r2SCAN + spin-orbit coupling gives mobile electrons in monoclinic Sr3WO6 (C2/m) a peak relaxation-time-normalized power factor at 300 K with S at least 100 μV K⁻¹ in absolute value of 12 ×10¹⁰ W/(m K² s).
HSE06 + spin-orbit coupling gives electrons in TeSe3O (P1) a peak τ-scaled power factor σS²/τ at 300 K of 14 ×10¹⁰ W/(m K² s), a peak τ-scaled power factor σS²/τ at 600 K of 25 ×10¹⁰ W/(m K² s) and a peak τ-scaled power factor σS²/τ at 900 K of 27 ×10¹⁰ W/(m K² s).
HSE06 + spin-orbit coupling predicts that free holes in tetragonal AgGaSnTe4 (I-4) has a peak relaxation-time-normalized power factor at 300 K with S at least 100 μV K⁻¹ in absolute value of 2.4 ×10¹⁰ W/(m K² s) and a peak relaxation-time-normalized power factor at 600 K with S at least 100 μV K⁻¹ in absolute value of 19 ×10¹⁰ W/(m K² s).
HSE06 + spin-orbit coupling predicts that electrons in BaSrLaBiO6 (P-1) has a peak relaxation-time-normalized power factor at 300 K with S at least 100 μV K⁻¹ in absolute value of 6.7 ×10¹⁰ W/(m K² s).
HSE06 + spin-orbit coupling predicts that mobile electrons in cubic ZnRh2Se4 (Fd-3m) has a peak τ-scaled power factor σS²/τ at 300 K of 15 ×10¹⁰ W/(m K² s), a peak τ-scaled power factor σS²/τ at 600 K of 52 ×10¹⁰ W/(m K² s) and a peak τ-scaled power factor σS²/τ at 900 K of 93 ×10¹⁰ W/(m K² s).
HSE06 + spin-orbit coupling gives free holes in monoclinic InSbSe (Pm) a peak τ-scaled power factor σS²/τ at 300 K of 5.2 ×10¹⁰ W/(m K² s), a peak τ-scaled power factor σS²/τ at 600 K of 13 ×10¹⁰ W/(m K² s) and a peak τ-scaled power factor σS²/τ at 900 K of 22 ×10¹⁰ W/(m K² s).
r2SCAN + spin-orbit coupling predicts that mobile electrons in orthorhombic InTaO4 (Cmmm) has a peak τ-scaled power factor σS²/τ at 300 K of 3.9 ×10¹⁰ W/(m K² s), a peak τ-scaled power factor σS²/τ at 600 K of 15 ×10¹⁰ W/(m K² s) and a peak τ-scaled power factor σS²/τ at 900 K of 28 ×10¹⁰ W/(m K² s).
HSE06 + spin-orbit coupling predicts that mobile electrons in orthorhombic SrCuScS3 (Cmcm) has a peak τ-scaled power factor σS²/τ at 300 K of 3.9 ×10¹⁰ W/(m K² s), a peak τ-scaled power factor σS²/τ at 600 K of 11 ×10¹⁰ W/(m K² s) and a peak τ-scaled power factor σS²/τ at 900 K of 21 ×10¹⁰ W/(m K² s).
r2SCAN + spin-orbit coupling gives electrons in α-BaZn2As2 (Pnma) (remark: The undoped crystal's own electrons and holes change the coefficient by 10 μV/K or more up to 10¹⁸ per cm³ at 600 K and up to 10¹⁹ at 900 K, and the second set's often at heavier doping and lower temperature too. Those values hang on the gap, and on giving electrons and holes the same relaxation time. r2SCAN usually makes a gap too narrow. HSE06 gives these bands a gap of 0.72 eV) a peak relaxation-time-normalized power factor at 600 K with S at least 100 μV K⁻¹ in absolute value of 13 ×10¹⁰ W/(m K² s).
r2SCAN + spin-orbit coupling predicts that holes in CaAuP (P63/mmc) (remark: The undoped crystal's own electrons and holes change the coefficient by 10 μV/K or more up to 10²⁰ per cm³ at 300 K, up to 10²⁰ at 600 K and up to 10²⁰ at 900 K, and the second set's often at heavier doping and lower temperature too. Those values, of which some even have their sign reversed, hang on the overlap, and on giving electrons and holes the same relaxation time. r2SCAN can close a real gap) has a peak τ-scaled power factor σS²/τ at 300 K of 3.1 ×10¹⁰ W/(m K² s), a peak τ-scaled power factor σS²/τ at 600 K of 10 ×10¹⁰ W/(m K² s) and a peak τ-scaled power factor σS²/τ at 900 K of 21 ×10¹⁰ W/(m K² s).
HSE06 + spin-orbit coupling predicts that electrons in LiTaO3 (Pnma) has a peak τ-scaled power factor σS²/τ at 300 K of 4.3 ×10¹⁰ W/(m K² s), a peak τ-scaled power factor σS²/τ at 600 K of 12 ×10¹⁰ W/(m K² s) and a peak τ-scaled power factor σS²/τ at 900 K of 20 ×10¹⁰ W/(m K² s).
r2SCAN + spin-orbit coupling gives free holes in orthorhombic InGaAlSb3 (Imm2) (remark: The undoped crystal's own electrons and holes change the coefficient by 10 μV/K or more up to 10¹⁸ per cm³ at 600 K and up to 10¹⁹ at 900 K, and the second set's often at heavier doping and lower temperature too. Those values, of which some even have their sign reversed, hang on the gap, and on giving electrons and holes the same relaxation time. r2SCAN usually makes a gap too narrow. HSE06 gives these bands a gap of 0.72 eV) a peak relaxation-time-normalized power factor at 600 K with S at least 100 μV K⁻¹ in absolute value of 14 ×10¹⁰ W/(m K² s).
r2SCAN + spin-orbit coupling predicts that free holes in monoclinic BaHf(PO4)2 (C2/m) has a peak τ-scaled power factor σS²/τ at 300 K of 16 ×10¹⁰ W/(m K² s), a peak τ-scaled power factor σS²/τ at 600 K of 25 ×10¹⁰ W/(m K² s) and a peak τ-scaled power factor σS²/τ at 900 K of 28 ×10¹⁰ W/(m K² s).
HSE06 + spin-orbit coupling predicts that mobile electrons in hexagonal SrYSi4N7 (P63mc) has a peak relaxation-time-normalized power factor at 300 K with S at least 100 μV K⁻¹ in absolute value of 3.4 ×10¹⁰ W/(m K² s) and a peak relaxation-time-normalized power factor at 600 K with S at least 100 μV K⁻¹ in absolute value of 20 ×10¹⁰ W/(m K² s).
r2SCAN + spin-orbit coupling predicts that mobile electrons in tetragonal Hg2GeSiAs4 (I-4) (remark: The undoped crystal's own electrons and holes change the coefficient by 10 μV/K or more up to 10¹⁸ per cm³ at 300 K, up to 10¹⁸ at 600 K and up to 10¹⁹ at 900 K, and the second set's often at heavier doping and lower temperature too. Those values hang on the gap, and on giving electrons and holes the same relaxation time. r2SCAN usually makes a gap too narrow) has a peak τ-scaled power factor σS²/τ at 300 K of 2.5 ×10¹⁰ W/(m K² s), a peak τ-scaled power factor σS²/τ at 600 K of 9.9 ×10¹⁰ W/(m K² s) and a peak τ-scaled power factor σS²/τ at 900 K of 22 ×10¹⁰ W/(m K² s).
HSE06 + spin-orbit coupling predicts that free holes in rhombohedral ZnSnAs2 (R3m) has a peak relaxation-time-normalized power factor at 600 K with S at least 100 μV K⁻¹ in absolute value of 16 ×10¹⁰ W/(m K² s).